{"formula": "tetragonal Tl₂NbO₃F", "sg": "I4mm", "xc": "r2SCAN", "average volume per atom [A^3/atom]": 17}
{"formula": "Sc-terminated ScB₂(11−21) covered by Sb(0001)", "xc": "r2SCAN+rVV10", "work of separation [J/m^2]": 1.51, "wetting angle [°]": 0, "interfacial spacing d [Å]": 1.22}
{"formula": "tetragonal Ni₅Zn₂As", "sg": "I4/mmm", "xc": "r2SCAN", "shear elastic modulus [GPa]": 64.9, "Young's modulus [GPa]": 174, "ν": 0.34, "D_calc [g/cm3]": 9.10, "B [GPa]": 184, "universal elastic anisotropy index": 0.94}
{"formula": "orthorhombic LaMg₂Sb₂", "sg": "Cmcm", "xc": "r2SCAN+rVV10", "average volume per atom [A^3/atom]": 27}